Compound & Space group & Functional & Result \\
\hline
Al$_{2}$As$_{3}$Ga$_{3}$Sb$_{2}$ & Cm & PET-MAD-S 1.6 (machine-learned potential) & volume of the unit cell 503.6 Å³; number of formula units Z 2 \\
Cd2MgSSe2 & P3m1 & PBEsol & volume of the unit cell (Z = 1) 157.4 Å³; volume per atom 26.24 Å³ \\
ScPd3Cu2 & Cmmm & r2SCAN & volume of the unit cell 348.5 Å³; number of atoms in the cell 24; volume per atom 14.52 Å³ \\
niobium rhodium thallium antimonide Nb$_{2}$Rh$_{2}$TlSb & I$\bar{4}$2d & r2SCAN & volume of the unit cell (24 atoms) 473.3 Å³ \\